Simulation summary

| Formula | Space group | Case | Method | Remark | Result | lab value |
|---|---|---|---|---|---|---|
| Hf$_5$Sn$_3$ | P6$_3$/mcm, hexagonal | - | PET-MAD (a learned potential that was trained on r2SCAN), at its own relaxed structure and not DFT's | - | E$_f$ -0.42 eV/atom | - |
| CoTa$_2$Se$_5$ | Cmcm, orthorhombic | - | r2SCAN+SOC | - | Co orbital magnetic moment (spin quantization axis along b) 0.078 μ_B; orbital moment per Co atom (M ∥ a) 0.073 μ_B; orbital moment per Ta atom (M ∥ a) -0.018 μ_B | - |
| BaIr2Cu | R3m | - | DFT (LDA) | - | N(E) within ~0.2 eV of E$_F$ 1.079 states/eV per atom; mean magnitude of the group velocity on the Fermi surface 2.423 10⁵ m/s | - |
| Zr$_2$Ti$_3$Bi$_2$ | C2/m, monoclinic | - | DFT-r2SCAN | - | highest spin moment in any atom-centred sphere 1.05 μ_B | - |
| BiPtScO$_6$ | P4$_2$nm, tetragonal | at a temperature of 300 K | DFT-r2SCAN | - | lattice thermal conductivity 13 W/m-K; lattice thermal conductivity κ$_{pure}$ of isotopically pure material 13 W/m-K; lattice thermal conductivity including grain-boundary scattering (100 nm grains) 7.1 W/m-K; lattice component of thermal diffusivity 5.2 mm²/s; isochoric heat capacity Cv 2.57 MJ/(m³ K); anharmonic phonon linewidth as a percentage of phonon frequency (weighted by heat capacity) 1.2 | - |
| ordered Mg$_{0.25}$Cd$_{0.75}$Te | Amm2, orthorhombic | interstitial hydrogen, Δμ at the growth limit of lowest defect ΔH$_f$ | r2SCAN+rVV10 with HSE06 band edges | - | formation energy for E$_F$ in the middle of the band gap 2.05 eV | - |
| C$_{14}$H$_4$N$_4$O$_2$S$_2$ | P2$_1$/c, monoclinic | - | r2SCAN+rVV10 | - | m$_e$* along a 2.4 m_0; effective electron mass in the b direction 4.2 m_0 | - |
| La$_4$N$_2$BrCl | P$\bar{6}$m2, hexagonal | - | DFT-r2SCAN | - | modulus of the bromine nuclear quadrupole coupling e²Qq/h 67.6 MHz; Br NQR frequency ν$_{NQR}$ (highest line) 33.8 MHz; Cl-site V$_{zz}$ 2.40 ×10²¹ V/m²; electric field gradient asymmetry η at the chlorine nucleus 0.00; modulus of the chlorine nuclear quadrupole coupling e²Qq/h 4.75 MHz; Cl NQR frequency ν$_{NQR}$ (highest line) 2.38 MHz | - |
| Al2O3 | C2/m | N migration by the interstitial mechanism, θ-phase, charge -1 | DFT-r2SCAN | - | barrier to migration in the [0 1 0] direction 0.91 eV; upper-bound estimate of the (2 0 $\bar{1}$) in-plane migration energy barrier 2.69 eV; upper bound on the 3D migration barrier 2.98 eV | - |
| NiPd$_{14}$Pt | Amm2, orthorhombic | - | DFT-r2SCAN | - | spontaneous magnetization 0.35 T; spin polarization at the Fermi level -70 % | - |
| ZrSc$_2$Pt$_3$Pd$_3$In$_3$ | Imm2, orthorhombic | (100)-plane biaxial strain: +2% | HISS | - | cell volume per atom 17.9 Å³ per atom | - |
| cadmium uranate | R$\bar{3}$m, rhombohedral | - | DFT-r2SCAN | - | density of states effective mass for electrons 14 m_0; conduction band effective density of states N$_c$ at room temperature 1.3e+21 cm⁻³; energy difference between the first and second conduction bands 0.15 eV; hole mass 1.6 m_0; DOS effective mass m*$_{DOS}$ (holes) 6.7 m_0; effective density of states in the valence band at room temperature 4.4e+20 cm⁻³ | - |
| Bi$_3$AuO$_6$ | P2/m, monoclinic | - | r2SCAN shifted to the HSE06 gap | - | calculated absorption onset relative to the band gap 0.32 eV; energy at which direct absorption first reaches 10 per micrometre 3.01 eV; 589 nm absorption coefficient due to k-conserving transitions 0.00 per μm; photovoltaic efficiency limit of a 0.5 μm film from direct optical transitions 8.2 % | - |
| Li$_3$Mg$_4$Ti$_2$Nb$_3$Ag$_6$Sn$_2$ | P4/mmm, tetragonal | - | DFT-r2SCAN | - | volumetric mass density 6.44 g cm⁻³; energy relative to competing phases 53 meV atom⁻¹; cohesive energy per atom 3.39 eV/atom; DOS(E$_F$) 0.50 per eV per atom | - |
| Sr$_3$SiCl$_2$ | Immm, orthorhombic | - | DFT-HSE06 | - | calculated E$_{gap}$ 0.41 eV | - |
| HgIn$_4$As$_4$Se | R3m, rhombohedral | - | DFT-HSE06 | - | calculated direct band gap 0.277 eV | - |
| BeGeN$_2$ | Pna2$_1$, orthorhombic | beryllium vacancy | r2SCAN with HSE06 band edges | further charges may be stable | emission bandwidth at room temperature for electron capture by a center of charge -1 0.55 eV | - |
| Ni$_2$Sc$_2$O$_7$ | Fd$\bar{3}$m, cubic | (100) surface plane, a half-occupied layer of Ni$_2$Sc$_2$ termination above O | r2SCAN+U | - | specific surface energy 2.72 J m⁻² | - |
| α-manganese telluride | - | - | DFT-r2SCAN | - | density of states effective mass for electrons 3.8 m_0; conduction band effective density of states N$_c$ at room temperature 1.9e+20 cm⁻³; energy offset of the next same-spin conduction band 0.77 eV; hole mass 0.28 m_0; DOS effective mass m*$_{DOS}$ (holes) 0.67 m_0; effective density of states in the valence band at room temperature 1.4e+19 cm⁻³ | hole mass 0.35 m_e (hexagonal, single crystal, 2.5e+17 carriers per cm³, 100 K, p-type, from thermopower and resistivity) |
| ordered Mg$_{0.25}$Cd$_{0.75}$S | P$\bar{4}$3m, cubic | antimony at the sulfur position | r2SCAN+rVV10, against HSE06's band edges | - | donor depth below E$_c$ 1.74 eV; acceptor level above the VBM 1.58 eV; deepest defect transition level, from the nearer of the VBM and CBM 1.12 eV | - |
| YBiMgSiO6 | Pc | - | DFT-r2SCAN | - | volumetric mass density 6.93 g cm⁻³; energy relative to competing phases 113 meV atom⁻¹; cohesive energy per atom 5.74 eV/atom | - |
| Ti$_2$MnFeRuCu | P4mm, tetragonal | - | DFT-r2SCAN | - | cell volume per atom 13.6 Å³ per atom | - |
| Ni$_3$Be$_2$Si | P$\bar{3}$m1, trigonal | (11$\bar{2}$0) surface plane, spin polarisation off | r2SCAN+rVV10 | - | specific surface energy 2.23 J m⁻² | - |
| ordered K$_{2.5}$Na$_{0.5}$P | P6$_3$/mmc, hexagonal | - | r2SCAN+rVV10 | - | electron mass m* in the basal (ab) plane 0.21 m_0; c-axis electron effective mass 0.17 m_0 | - |
| antimony tetroxide | Pnna, orthorhombic | negative charge carriers (e⁻) | HSE06+SOC | - | maximum power factor divided by relaxation time at room temperature 7.0 ×10¹⁰ W/(m K² s); maximum power factor divided by relaxation time at 600 K 17 ×10¹⁰ W/(m K² s); maximum power factor divided by relaxation time at 900 K 27 ×10¹⁰ W/(m K² s) | - |
| monoclinic CuF2 | P21/c | - | DFT-r2SCAN | - | pressure coefficient of the band gap dE_g/dP -35.4 meV/GPa; calculated volumetric deformation potential of the energy gap 2.84 eV; calculated volume deformation potential of the minimum direct band gap 2.48 eV; logarithmic volume derivative of the magnetic moment 0.05; bulk modulus 80.3 GPa | - |
| ordered W$_{0.5}$Mo$_{0.5}$S$_2$ | P$\bar{6}$m2, hexagonal | molybdenum antisite on the tungsten site, Δμ at the growth limit of lowest defect ΔH$_f$ | r2SCAN+rVV10 with HSE06 band edges | - | formation energy for E$_F$ in the middle of the band gap -0.06 eV | - |
| Au$_2$HgSiS$_3$Te | Cm, monoclinic | (001)-plane biaxial strain: +1.5% | r2SCAN+rVV10 | - | calculated direct band gap 0.406 eV | - |
| Yb4Mg3H14 | P-62m | - | r2SCAN+SOC | The undoped crystal's own electrons and holes change the coefficient by 10 μV/K or more up to 10¹⁹ per cm³ at 300 K, up to 10²¹ at 600 K and up to 10²¹ at 900 K, and the second set's often at heavier doping and lower temperature too. Those values, of which some even have their sign reversed, hang on the gap, and on giving electrons and holes the same relaxation time. r2SCAN usually makes a gap too narrow. HSE06 gives these bands a gap of 1.83 eV; The holes are so heavy that they may hop rather than move in bands, which the calculation assumes | relaxation-time-normalized electrical conductivity of the undoped crystal parallel to the a axis at room temperature 0.012 ×10¹⁸ per Ω m s; relaxation-time-normalized electrical conductivity of the undoped crystal parallel to the a axis at 600 K 1.4 ×10¹⁸ per Ω m s; relaxation-time-normalized electrical conductivity of the undoped crystal parallel to the a axis at 900 K 7.2 ×10¹⁸ per Ω m s; intrinsic electrical conductivity in the c direction divided by the relaxation time at room temperature 0.025 ×10¹⁸ per Ω m s; intrinsic electrical conductivity in the c direction divided by the relaxation time at 600 K 2.6 ×10¹⁸ per Ω m s; intrinsic electrical conductivity in the c direction divided by the relaxation time at 900 K 11 ×10¹⁸ per Ω m s | - |
| KSnAs | P63mc | holes | HSE06+SOC | - | maximum power factor divided by relaxation time at room temperature 5.7 ×10¹⁰ W/(m K² s); maximum power factor divided by relaxation time at 600 K 14 ×10¹⁰ W/(m K² s); maximum power factor divided by relaxation time at 900 K 23 ×10¹⁰ W/(m K² s) | - |
| AsTeSe$_4$ | C2/m, monoclinic | - | r2SCAN+rVV10 | - | As 4s orbital occupancy per atom 1.9; E$_F$-referenced center of mass of the occupied As 4s partial DOS -10.44 eV; As 4p orbital occupancy per atom 2.8; Te 5s orbital occupancy per atom 1.9; E$_F$-referenced center of mass of the occupied Te 5s partial DOS -11.82 eV; Te 5p orbital occupancy per atom 3.2 | - |
| Rb4Nb4Mo3O14 | P-6 | - | G0W0 with spin-orbit coupling | - | calculated E$_{gap}$ 1.96 eV | - |